## 3R-MoSe2, Re dopant on a Mo site, in the growth limit that most favours this defect
r²SCAN+rVV10 with HSE06 band edges results
formation energy with Fermi level at valence band top (charge +1): -0.09 eV
formation energy with Fermi level at valence band top (charge 0): 1.15 eV

## CdIn2GeAs4 (space group No. 121), Sn dopant on an In site, in the growth limit that most favours this defect
r²SCAN+rVV10 with HSE06 band edges results
formation energy with Fermi level at valence band top (charge +1): -0.29 eV
formation energy with Fermi level at valence band top (charge 0): 0.17 eV

## Zn8Se7S (space group No. 216), interstitial H atom, in the growth limit that most favours this defect
r²SCAN with HSE06 band edges results
formation energy with Fermi level at valence band top (charge +1): 0.58 eV
formation energy with Fermi level at valence band top (charge -1): 4.01 eV

## TiSn7O16 (space group No. 71), Ti vacancy defect, in the growth limit that most favours this defect
r²SCAN with HSE06 band edges results
formation energy with Fermi level at valence band top (charge +3): 6.83 eV
formation energy with Fermi level at valence band top (charge +1): 7.27 eV
formation energy with Fermi level at valence band top (charge 0): 8.59 eV
formation energy with Fermi level at valence band top (charge -1): 10.48 eV
formation energy with Fermi level at valence band top (charge -3): 14.17 eV

## Li4SeO5 (space group No. 15), interstitial Cu atom, in the growth limit that most favours this defect
r²SCAN with HSE06 band edges results
remark: further charges may be stable
formation energy with Fermi level at valence band top (charge 0): 4.20 eV
formation energy with Fermi level at valence band top (charge -1): 7.66 eV

## 1T-ZrS2 (space group No. 164), interstitial H atom, in the growth limit that most favours this defect
r²SCAN+rVV10 with HSE06 band edges results
remark: further charges may be stable
formation energy with Fermi level at valence band top (charge +1): -0.05 eV
formation energy with Fermi level at valence band top (charge -1): 3.07 eV

## WMoSe2S2 (space group No. 187), Cr dopant on a W site, in the growth limit that most favours this defect
r²SCAN+rVV10 with HSE06 band edges results
formation energy with Fermi level at valence band top (charge 0): 1.01 eV
formation energy with Fermi level at valence band top (charge -1): 1.85 eV
formation energy with Fermi level at valence band top (charge -2): 3.48 eV

## LaSb5O12 (space group R-3m), La vacancy, in the growth that favours it most
r²SCAN with HSE06 band edges results
remark: further charges may be stable
formation energy with Fermi level at valence band top (charge 0): 8.07 eV
formation energy with Fermi level at valence band top (charge -1): 9.29 eV
formation energy with Fermi level at valence band top (charge -3): 10.00 eV

## Sr6YRh(BO3)6 (space group No. 148), Li dopant on a Sr site, in the growth limit that most favours this defect
r²SCAN with HSE06 band edges results
remark: further charges may be stable
formation energy with Fermi level at valence band top (charge 0): 1.52 eV
formation energy with Fermi level at valence band top (charge -1): 2.94 eV

## Sr6CaHf(BO3)6 (space group R-3), interstitial H, in the growth that favours it most
r²SCAN with HSE06 band edges results
formation energy with Fermi level at valence band top (charge +1): -1.67 eV
formation energy with Fermi level at valence band top (charge -1): 5.74 eV

## CaTe2 (space group No. 205), Te vacancy defect, in the growth limit that most favours this defect
r²SCAN+rVV10 with HSE06 band edges results
remark: further charges may be stable
formation energy with Fermi level at valence band top (charge +2): 0.73 eV
formation energy with Fermi level at valence band top (charge 0): 0.88 eV

## GaAl3As4 (space group P-43m), Fe on Ga's site, in the growth that favours it most
r²SCAN with HSE06 band edges results
formation energy with Fermi level at valence band top (charge +2): 1.92 eV
formation energy with Fermi level at valence band top (charge +1): 1.26 eV
formation energy with Fermi level at valence band top (charge 0): 1.03 eV
formation energy with Fermi level at valence band top (charge -1): 2.08 eV
formation energy with Fermi level at valence band top (charge -2): 4.34 eV

## 2H-MoTe2 (space group P63/mmc), W on Mo's site, in the growth that favours it most
r²SCAN+rVV10 with HSE06 band edges results
remark: further charges may be stable
formation energy with Fermi level at valence band top (charge 0): 0.09 eV

## Cd3BeS4 (space group P-43m), N on S's site, in the growth that favours it most
r²SCAN with HSE06 band edges results
remark: further charges may be stable
formation energy with Fermi level at valence band top (charge +3): 1.99 eV
formation energy with Fermi level at valence band top (charge +2): 2.37 eV
formation energy with Fermi level at valence band top (charge +1): 2.96 eV
formation energy with Fermi level at valence band top (charge 0): 3.49 eV
formation energy with Fermi level at valence band top (charge -1): 4.25 eV

## SrCaSn (space group No. 62), Li dopant on a Ca site, in the growth limit that most favours this defect
r²SCAN with HSE06 band edges results
formation energy with Fermi level at valence band top (charge 0): 0.49 eV
formation energy with Fermi level at valence band top (charge -1): 0.50 eV

## hexagonal Dy2O3, C dopant on an O site, Wyckoff 1a (0, 0, 0), at the chemical potential limit that most favors the defect
r²SCAN with HSE06 band edges results
remark: further charges may be stable
formation energy with Fermi level at valence band top (charge -2): 9.31 eV